Simulation summary

Within HSE06, Al2GaInP2Sb2 (No. 3) is found to have a cell volume of 206.6 Å³ and a number of formula units Z of 1. VBaS3 (No. 9) was studied in r2SCAN, where its unit-cell volume equals 474.6 Å³ and its number of formula units Z equals 4. Within PBEsol, AuCu4Al5 (Cm) is found to have a volume of the conventional unit cell of 287.1 Å³ and a number of atoms in the cell of 20. ordered Ga0.25Al0.75As0.5Sb0.5 (No. 156) was studied in PBEsol, where its volume of the conventional unit cell (8 atoms) equals 207.2 Å³ and its volume per atom equals 25.90 Å³. Within r2SCAN, Ag2Pt3CoSc2 (No. 69) is found to have a unit cell volume of 509.1 Å³ and a number of formula units Z of 4. Within r²SCAN+rVV10, SnPb2MgTe4 (No. 10) is found to have a unit-cell volume (Z = 1) of 252.5 Å³. Rh3NiRu4P4 (No. 215) was studied in HSE06, where its unit cell volume equals 161.2 Å³, its number of atoms in the cell equals 12 and its volume per atom equals 13.44 Å³. Within r²SCAN+D3(BJ)-ATM, InLiNa2Cl6 (No. 146) is found to have a unit cell volume (hexagonal axes) of 732.7 Å³, a number of atoms in the cell of 30 and a volume per atom of 24.42 Å³. EuCdGeS4 (Ama2) was studied in r²SCANh, where its cell volume V equals 679.6 Å³, its number of formula units Z equals 4 and its volume per atom equals 24.27 Å³. Within r²SCAN+rVV10, AlI2Cl5 (Pmn21) is found to have a unit cell volume of 549.6 Å³, a number of formula units Z of 2 and a volume per atom of 34.35 Å³. Within optB88-vdW, AuYNa2Cl6 (No. 225) is found to have a cell volume V (Z = 4) of 1182 Å³. delafossite AlAgO2 (No. 166) was studied in vdW-DF2, where its unit cell volume (hexagonal axes) equals 147.3 Å³ and its number of atoms in the cell equals 12. Within r2SCAN, ordered Rb0.25K0.5Na0.25Br (No. 10) is found to have a volume of the unit cell (8 atoms) of 281.6 Å³. KSbS2 (No. 15) was studied in r²SCAN+rVV10, where its conventional cell volume equals 458.2 Å³, its number of atoms in the cell equals 16 and its volume per atom equals 28.64 Å³. Within r²SCAN+U, V3O5 (No. 2) is found to have a cell volume V of 164.8 Å³ and a number of formula units Z of 2. Hg2Cd4Se2TeS3 (No. 5) was studied in r2SCAN, where its unit-cell volume equals 677.5 Å³ and its number of atoms in the cell equals 24. Within r²SCAN+rVV10, Ni4PdW (No. 216) is found to have a cell volume of 279.7 Å³ and a number of atoms in the cell of 24. Within r2SCAN, In6Ga3BP4As6 (C2) is found to have a unit cell volume of 957.1 Å³ and a number of formula units Z of 2. AgRhMg5 (No. 123) was studied in HSE06, where its cell volume V equals 138.8 Å³ and its number of atoms in the cell equals 7. Si4SSe7 (C2) was studied in PET-MAD-S 1.6 (machine-learned potential), where its volume of the unit cell equals 616.6 Å³ and its number of atoms in the cell equals 24. BaLuCuS2Se (Cmcm) was studied in r2SCAN, where its volume of the conventional unit cell equals 570.4 Å³ and its number of atoms in the cell equals 24. Within HSE06, Y2Ge2O7 (P41212) is found to have a conventional cell volume of 575.1 Å³ and a number of atoms in the cell of 44. NbTaC2 (No. 187) was studied in PBEsol, where its conventional cell volume equals 45.35 Å³, its number of formula units Z equals 1 and its volume per atom equals 11.34 Å³. Pb2SiGe3 (No. 156) was studied in r²SCAN+rVV10, where its unit-cell volume equals 335.4 Å³, its number of formula units Z equals 2 and its volume per atom equals 27.95 Å³.